First-principles data

TaNb$_{5}$S$_{8}$ (tantalum niobium sulfide) (Pm); PET-MAD-S 1.6 (machine-learned potential); volume of the unit cell 272.6 Å³; number of formula units Z 1
intermetallic HfMo$_{2}$ (Fd$\bar{3}$m); PET-OMAD-S (machine-learned potential); volume of the unit cell (24 atoms) 421.1 Å³
Ba$_{2}$ZnAsP (Ima2); DFT-HSE06; volume of the unit cell 594.1 Å³; number of formula units Z 4
intermetallic ScMnFe$_{2}$Co$_{2}$ (Imm2); DFT-PBEsol; volume of the unit cell 150.9 Å³; number of atoms in the cell 12
Ga$_{4}$SnSb$_{2}$Te (I$\bar{4}$); r2SCAN+rVV10; volume of the unit cell (Z = 2) 463.4 Å³
Y$_{8}$ON (C2); DFT-r2SCAN; volume of the unit cell (20 atoms) 590.4 Å³; volume per atom 29.52 Å³
PbTiN2 (Ima2); DFT-PBEsol; volume of the unit cell (16 atoms) 250.4 Å³
In$_{3}$BP$_{3}$Sb (Amm2); AM05; volume of the unit cell 374.5 Å³; number of atoms in the cell 16
Nd$_{2}$MoO$_{6}$ (neodymium molybdenum oxide) (I4$_{1}$/acd); DFT-r2SCAN; volume of the unit cell (Z = 8) 1027 Å³
YPd5Cd2 (I4/mmm); DFT-r2SCAN; volume of the unit cell 274.2 Å³; number of atoms in the cell 16
CsRbSnBr4Cl2 (I-4m2); SevenNet-0 (machine-learned potential); volume of the unit cell 658.1 Å³; number of atoms in the cell 18
Ta2NbTi3C3 (P3m1); DFT-r2SCAN; volume of the unit cell 121.2 Å³; number of formula units Z 1
Ni2Si (Pnma); B3LYP; volume of the unit cell 135.5 Å³; number of formula units Z 4
Co$_{6}$Ge (cobalt germanide) (C2/m); DFT-r2SCAN; volume of the unit cell 157.8 Å³; number of formula units Z 2; volume per atom 11.27 Å³
Ti$_{2}$MoB$_{2}$ (titanium molybdenum boride) (P4/mbm); DFT-r2SCAN; volume of the unit cell (Z = 2) 114.5 Å³
LaTeF (P63mc); DFT-PBEsol; volume of the unit cell 162.7 Å³; number of formula units Z 2
ordered SiTe$_{0.75}$Se$_{0.25}$ (P2/c); r2SCAN+rVV10; volume of the unit cell (16 atoms) 380.8 Å³
phi-AgIn$_{2}$ (I4/mcm); MACE-MPA-0 (machine-learned potential); volume of the unit cell (12 atoms) 279.5 Å³; volume per atom 23.29 Å³
rhombohedral RbLi2SbBr6 (R-3); DFT-PBEsol; volume of the unit cell (hexagonal axes) 1003 Å³; number of atoms in the cell 30
CaW$_{2}$B$_{6}$ (calcium tungsten boride) (Immm); DFT-r2SCAN; volume of the unit cell 187.0 Å³; number of atoms in the cell 18
BaAuP (barium gold phosphide) (I$\bar{4}$m2); DFT-HSE06; volume of the unit cell (12 atoms) 308.6 Å³
triclinic ZnCu2GeS2Se2 (P1, No. 1); DFT-r2SCAN; volume of the unit cell 160.6 Å³; number of formula units Z 1
B2 ZrCo; DFT-PBEsol; volume of the unit cell 30.86 Å³; number of formula units Z 1
K$_{2}$AuCuSe$_{2}$ (potassium gold copper selenide) (C2/m); MACE-MPA-0 (machine-learned potential); volume of the unit cell (Z = 2) 391.0 Å³